Within r²SCAN, Mg8Ti4C2O9N in P-3m1, trigonal is found to have a cell volume V of 227.5 Å³ and a number of atoms in the cell of 24.
LiZn2ScS4 in P3m1, trigonal was studied in r²SCAN+rVV10, where its cell volume V equals 149.2 Å³, its number of atoms in the cell equals 8 and its volume per atom equals 18.65 Å³.
Within HSE06, MgBe2O3 in Pnma, orthorhombic is found to have a unit-cell volume (Z = 4) of 203.3 Å³ and a volume per atom of 8.470 Å³.
Within r²SCAN, GdB in Cmcm is found to have a cell volume (8 atoms) of 152.9 Å³ and a volume per atom of 19.11 Å³.